Calculated properties

Within r²SCAN+rVV10, SrZnSb2 (Pnma) is found to have an Im ε_inter at ħω = 3 eV of 22 and an Im ε_inter at ħω = 5 eV of 8.9. Within r²SCAN, La4Rh2Pd (I-42d) is found to have an Im ε_inter at ħω = 3 eV of 16 and an Im ε_inter at ħω = 5 eV of 7.7. TaNi9Al2 (P4/mmm) was studied in r²SCAN, where its Im ε_inter at ħω = 0.5 eV equals 26, its Im ε_inter at ħω = 0.75 eV equals 40, its Im ε_inter at ħω = 1 eV equals 47, its Im ε_inter at ħω = 1.25 eV equals 59, its Im ε_inter at ħω = 1.5 eV equals 62 and its Im ε_inter at ħω = 2 eV equals 27. Within r²SCAN, Nb5Al3B (P63/mcm) is found to have an Im ε_inter at ħω = 3 eV of 14 and an Im ε_inter at ħω = 5 eV of 9.8. TiFe3 (Cmcm) was studied in r²SCAN, where its Im ε_inter at ħω = 3 eV equals 21 and its Im ε_inter at ħω = 5 eV equals 7.6. ordered Ba0.5Ca0.5CuAs (P-3m1) was studied in r²SCAN, where its Im ε_inter at ħω = 0.5 eV equals 0.17, its Im ε_inter at ħω = 0.75 eV equals 0.08, its Im ε_inter at ħω = 1 eV equals 0.15, its Im ε_inter at ħω = 1.25 eV equals 2.6, its Im ε_inter at ħω = 1.5 eV equals 5.4 and its Im ε_inter at ħω = 2 eV equals 15. LaMgZn2Ga2 (P-3m1) was studied in r²SCAN, where its Im ε_inter at ħω = 0.5 eV equals 39, its Im ε_inter at ħω = 0.75 eV equals 21, its Im ε_inter at ħω = 1 eV equals 21, its Im ε_inter at ħω = 1.25 eV equals 32, its Im ε_inter at ħω = 1.5 eV equals 28 and its Im ε_inter at ħω = 2 eV equals 28. La3Ni2Al7 (R-3m) was studied in r²SCAN, where its Im ε_inter at ħω = 3 eV equals 15 and its Im ε_inter at ħω = 5 eV equals 8.4. MgPdPtGa (F-43m) was studied in r²SCAN, where its Im ε_inter at ħω = 0.5 eV equals 55, its Im ε_inter at ħω = 0.75 eV equals 21, its Im ε_inter at ħω = 1 eV equals 7.4, its Im ε_inter at ħω = 1.25 eV equals 3.9, its Im ε_inter at ħω = 1.5 eV equals 3.6 and its Im ε_inter at ħω = 2 eV equals 5.2. Within r²SCAN, MgIn2 (Cmcm) is found to have an Im ε_inter at ħω = 3 eV of 3.6 and an Im ε_inter at ħω = 5 eV of 0.80. La3Ni4Cu2 (C2/m) was studied in r²SCAN, where its Im ε_inter at ħω = 3 eV equals 14 and its Im ε_inter at ħω = 5 eV equals 6.4. YRuBN (P4/nmm) was studied in r²SCAN, where its Im ε_inter at ħω = 0.5 eV equals 47, its Im ε_inter at ħω = 0.75 eV equals 30, its Im ε_inter at ħω = 1 eV equals 17, its Im ε_inter at ħω = 1.25 eV equals 15, its Im ε_inter at ħω = 1.5 eV equals 15 and its Im ε_inter at ħω = 2 eV equals 8.8. Within r²SCAN, Au3Ge4 (C2/m) is found to have an Im ε_inter at ħω = 3 eV of 12 and an Im ε_inter at ħω = 5 eV of 5.9. Within r²SCAN+rVV10, CaInSb (Cmcm) is found to have an Im ε_inter at ħω = 0.5 eV of 2.0, an Im ε_inter at ħω = 0.75 eV of 1.9, an Im ε_inter at ħω = 1 eV of 1.9, an Im ε_inter at ħω = 1.25 eV of 3.9, an Im ε_inter at ħω = 1.5 eV of 4.5 and an Im ε_inter at ħω = 2 eV of 8.0.